DFT results

formula	symmetry	system	functional	remark	result
I41/amd NbBO4(100) on P6322 SrTa4O11(10-12)	-	-	r²SCAN+rVV10 with HSE06 band edges	-	valence band lineup (NbBO4 measured from SrTa4O11) -0.0599 eV; conduction band lineup (NbBO4 measured from SrTa4O11) -0.669 eV
Na2Cu2SnS4	C2/m, monoclinic	-	r2SCAN	-	magnitude of CQ(Cu) 11.3 MHz; position of the highest-frequency peak in the copper NQR spectrum 5.71 MHz; principal EFG component Vzz at the Sn site -2.79 ×10²¹ V/m²; η of the EFG at Sn 0.38
chalcopyrite copper aluminum diselenide	-	Cu_i defect	r²SCAN with HSE06 band edges	-	number of unpaired electrons in the +1 charge state 0.00; number of unpaired electrons in the 0 charge state 1; number of unpaired electrons in the -1 charge state 0.00
Li2InI3	C2/m, monoclinic	-	r²SCAN+rVV10	-	principal EFG component Vzz at the In site -3.22 ×10²¹ V/m²; η of the EFG at In 0.57; magnitude of CQ(In) 60.1 MHz; position of the highest-frequency peak in the indium NQR spectrum 9.74 MHz
V3NiIr2	C2/m, monoclinic	-	r2SCAN	-	mean separation ⟨d⟩ between iridium and its 12 closest neighbors 2.652 Å; mean separation ⟨d⟩ between nickel and its 12 closest neighbors 2.629 Å
BaSrMgIn	F-43m, cubic	-	PBEsol	-	Debye temperature from elastic constants 187.1 K
WB2S4	R-3m	-	r²SCAN+rVV10	-	E_form -0.66 eV/atom
SrGa2As2	P2/m	holes	r²SCAN + spin-orbit coupling	The undoped crystal's own electrons and holes change the coefficient by 10 μV/K or more up to 10¹⁹ per cm³ at 900 K, and the second set's often at heavier doping and lower temperature too. Those values hang on the gap, and on giving electrons and holes the same relaxation time. r2SCAN usually makes a gap too narrow. HSE06 gives these bands a gap of 0.83 eV	Seebeck coefficient S at T = 600 K and doping concentration 1e+18 cm⁻³ 494 μV/K; Seebeck coefficient S at T = 600 K and doping concentration 1e+19 cm⁻³ 307 μV/K; Seebeck coefficient S at T = 600 K and doping concentration 1e+20 cm⁻³ 126 μV/K
La4BiNTe	Cmcm, orthorhombic	-	r²SCAN+rVV10	-	dNN(La–N) 2.24 Å; dNN(La–Te) 3.32 Å; dNN(La–Bi) 3.40 Å
zirconium monosulfide	P4/nmm, tetragonal	temp. 600 K	r2SCAN	metallic, and in good metals electrons carry most of the heat; the lattice part leaves out scattering by electrons, so may be too high	κL 2.4 W/(m K); isotope-pure lattice thermal conductivity (LTC) 2.4 W/(m K); lattice thermal conductivity of a polycrystal with 100 nm grains 2.3 W/(m K); lattice component of thermal diffusivity 1.1 mm²/s; ρc_v 2.25 MJ/(m³ K); heat-capacity-weighted anharmonic linewidth-to-frequency ratio in percent 5.3
ScHfZn4	Pmmm, orthorhombic	-	r2SCAN	-	ωp 4.70 eV; Fermi velocity vF (rms) 4.73 ×10⁵ m/s; figure of merit ρ0λ 11.3 ×10⁻¹⁶ Ω m²; smallest principal plasma frequency 3.93 eV; largest principal plasma frequency 5.90 eV; figure of merit ρλ along the optimal transport axis 7.52 ×10⁻¹⁶ Ω m²
GaTa(PO4)2(SO4)	Cc, monoclinic	-	r2SCAN	-	electron effective mass me* along the c direction 2.6 m_0; electron m* (∥ b) 4.0 m_0; electron effective mass m* parallel to the reciprocal axis a* 39 m_0
C4H21NO6	P21/m, monoclinic	-	r²SCAN+rVV10	-	calculated energy band gap 4.95 eV
tetragonal cadmium diphosphide	-	Ge_P defect, Wyckoff position 8b at (0.19, 0.71, 0.43), most favourable chemical potential limit for the defect	r²SCAN with HSE06 band edges	-	midgap formation energy 0.76 eV
wurtzite indium nitride	P63mc, hexagonal	V_N defect, equilibrated with the crystal's decomposition phases	r²SCAN with HSE06 band edges	further charges may be stable	defect formation energy ΔHD,q (q = +1, EF = EV) -0.07 eV; defect formation energy ΔHD,q (q = 0, EF = EV) 0.60 eV
FeCo2GaN	P4/mmm, tetragonal	-	r2SCAN	-	magnitude of CQ(N) 0.068 MHz; position of the highest-frequency peak in the nitrogen NQR spectrum 0.051 MHz
ZnGe0.5Si0.5As2	I-42d	random alloy	r2SCAN	-	E_form -0.25 eV/atom
GeNb2O6	Cc, monoclinic	-	r²SCAN shifted to the HSE06 gap	-	RI (long-wavelength limit) 2.37; optical permittivity ε_opt 5.62; n at 589 nm 2.52; birefringence Δn at long wavelengths 0.138; birefringence (λ = 589 nm) 0.215; lowest photon energy with direct absorption coefficient α_dir ≥ 1 μm⁻¹ 2.75 eV
MnFeB2	Amm2, orthorhombic	ε_biax = +1.5% in the (001) plane	r2SCAN	-	lowest Γ-point phonon frequency excluding acoustic modes (imaginary reported as negative) 219.3 1/cm
Ti4AuSnC2	P-6m2, hexagonal	-	PBEsol	-	electronic density of states near the Fermi level (within about 0.2 eV) 0.635 states/eV per atom; Hill shear modulus 76.17 GPa; E_Hill 197.5 GPa; elastic tensor component C11 279.2 GPa; elastic tensor component C12 114.3 GPa; elastic tensor component C13 91.85 GPa
LaCuSb	P63/mmc	-	PBEsol	-	elastic tensor component C33 103.2 GPa; elastic tensor component C44 54.54 GPa; isotropically averaged Drude plasma energy 3.214 eV; in-plane Drude plasma frequency 3.474 eV; Drude ħω_p (c-axis component) 2.617 eV; orientationally averaged ρλ figure of merit 15.48 10⁻¹⁶ Ω m²
Ga7Te10(01-12) with a Pb(100) overlayer	-	-	r²SCAN+rVV10	this method failed a lab check: work of separation	work of separation 0.732 J/m2
Ce5NpN6	C2/m, monoclinic	-	HSE06	-	calculated energy band gap 0.00 eV
La2SeS2	Immm, orthorhombic	-	r²SCAN + spin-orbit coupling	-	valence-band spin splitting Δv 0.00 meV; valence-band spin-splitting constant 0.00 eV Å; spin-orbit-induced spin splitting in the conduction band 0.00 meV; conduction-band spin-splitting coefficient α 0.00 eV Å
Tm4N2S3	C2/m	-	r²SCAN shifted to the HSE06 gap	4f levels left out	calculated offset of the absorption onset above the band gap 0.96 eV; lowest photon energy with direct absorption coefficient α_dir ≥ 10 μm⁻¹ 3.66 eV; direct absorption coefficient at 589 nm 0.00 per μm; theoretical maximum power conversion efficiency of a 0.5 μm thick solar cell from direct absorption 3.9 %
β-Ga2O3	C2/m	Ge on Ga's site next to Zr on Ga's site	r2SCAN	at or just beyond a band edge in HSE06	ε(2+/0) − Ev 3.31 eV
TiVPt6	P4/mmm, tetragonal	-	r2SCAN	metallic, and in good metals electrons carry most of the heat	B/G 2.20; longitudinal wave speed cL 4.81 km s⁻¹; S-wave velocity VS 2.56 km s⁻¹; average speed of sound 2.86 km s⁻¹; Debye characteristic temperature 345 K; κph,min 0.91 W/(m K)
Cs3TlF6	I4/mmm, tetragonal	-	HSE06	-	calculated energy band gap 5.12 eV
PbGaSbO6	P42nm, tetragonal	-	r2SCAN	-	net spin moment 0.00 μ_B/atom
K2WF7	C2/c, monoclinic	-	r²SCAN+U	-	VBM offset between the two spin channels 2.99 eV; opposite-spin CBM relative to the overall CBM 0.63 eV
ordered In0.25Ga0.5Al0.25	Pmmm, orthorhombic	-	PBEsol	-	bulk modulus K 55 GPa
InAl2As3	Cc, monoclinic	-	r²SCAN+rVV10	-	calculated density 4.49 g/cm³; energy above the convex hull of competing phases 3 meV/atom; cohesive energy Ec 3.74 eV/atom